First-principles data

Within DFT-r2SCAN, NaNiIO6 [P312, no. 149] (evaluated at temperature T = 300 K) is found to have a v_median of heat carriers along the axis of smallest κ of 1.4 km s⁻¹ and a κ-weighted median phonon lifetime for transport along the least conductive direction of 13 ps.

Within DFT-r2SCAN, ZnAs2O4 [P4_2/mbc, no. 135] (evaluated at temperature T = 300 K) is found to have a median group velocity vg of the heat carriers in the direction of maximum thermal conductivity of 2.1 km s⁻¹ and a median τ of heat-carrying phonons along the κ_max direction of 5.8 ps.

InGeSe [R-3m, no. 166] (evaluated at temperature T = 600 K) was studied in r²SCAN+rVV10, where its median group velocity vg of the heat carriers in the direction of maximum thermal conductivity equals 1.5 km s⁻¹ and its median τ of heat-carrying phonons along the κ_max direction equals 22 ps.

α-NaAlO2 [R-3m] (at 300 K) was studied in DFT-r2SCAN, where its median group velocity vg of the heat carriers in the direction of maximum thermal conductivity equals 3.5 km s⁻¹ and its median τ of heat-carrying phonons along the κ_max direction equals 2.8 ps.

MnCr2S4 [C2/m, no. 12] (evaluated at temperature T = 600 K) was studied in DFT-r2SCAN, where its v_median of heat carriers along the axis of smallest κ equals 2.2 km s⁻¹ and its κ-weighted median phonon lifetime for transport along the least conductive direction equals 5.2 ps.

Within DFT-r2SCAN, SrSO4 [P6422] (at 600 K) is found to have a median group velocity of heat-carrying phonons of 2.6 km s⁻¹.

AlSbSe4 [C2/m, no. 12] (evaluated at temperature T = 600 K) was studied in r²SCAN+rVV10, where its v_median of heat carriers along the axis of smallest κ equals 1.2 km s⁻¹ and its κ-weighted median phonon lifetime for transport along the least conductive direction equals 29 ps.

Within DFT-r2SCAN, KFe2Se3 [Cmcm] (at 300 K) is found to have a v_median of heat carriers along the axis of smallest κ of 1.0 km s⁻¹ and a κ-weighted median phonon lifetime for transport along the least conductive direction of 4.4 ps.

WTe2 [Pmn21] (at 300 K) was studied in r²SCAN+rVV10, where its v_median of heat carriers along the axis of smallest κ equals 1.1 km s⁻¹ and its κ-weighted median phonon lifetime for transport along the least conductive direction equals 140 ps.

CaAl2Se2S2 [Cccm, no. 66] (evaluated at temperature T = 300 K) was studied in DFT-r2SCAN, where its median group velocity vg of the heat carriers in the direction of maximum thermal conductivity equals 2.1 km s⁻¹ and its median τ of heat-carrying phonons along the κ_max direction equals 3.8 ps.

Within DFT-r2SCAN, ε-Ag2V4O11 (evaluated at temperature T = 300 K) is found to have a median group velocity vg of the heat carriers in the direction of maximum thermal conductivity of 2.5 km s⁻¹ and a median τ of heat-carrying phonons along the κ_max direction of 0.42 ps.

Within r²SCAN+rVV10, MoTe2 [P2_1/m, no. 11] (evaluated at temperature T = 600 K) is found to have a median group velocity vg of the heat carriers in the direction of maximum thermal conductivity of 2.2 km s⁻¹ and a median τ of heat-carrying phonons along the κ_max direction of 12 ps.

Within DFT-r2SCAN, Ca2PtO4 [Cmmm, no. 65] (evaluated at temperature T = 600 K) is found to have a median group velocity vg of the heat carriers in the direction of maximum thermal conductivity of 3.3 km s⁻¹ and a median τ of heat-carrying phonons along the κ_max direction of 6.4 ps.

Within DFT-r2SCAN, BaAu2GeS4 [C222_1, no. 20] (evaluated at temperature T = 600 K) is found to have a median group velocity vg of the heat carriers in the direction of maximum thermal conductivity of 1.1 km s⁻¹ and a median τ of heat-carrying phonons along the κ_max direction of 4.2 ps.

Within DFT-r2SCAN, Ga2Al2Sb2O9 [Pbam, no. 55] (evaluated at temperature T = 600 K) is found to have a median group velocity of heat-carrying phonons of 3.1 km s⁻¹.

AgNiGaF6 [P-31c, no. 163] (evaluated at temperature T = 300 K) was studied in r²SCAN+U, where its v_median of heat carriers along the axis of smallest κ equals 1.2 km s⁻¹ and its κ-weighted median phonon lifetime for transport along the least conductive direction equals 4.4 ps.

CsTiF4 [P4/nmm, no. 129] (evaluated at temperature T = 300 K) was studied in r²SCAN+U, where its v_median of heat carriers along the axis of smallest κ equals 1.7 km s⁻¹ and its κ-weighted median phonon lifetime for transport along the least conductive direction equals 2.0 ps.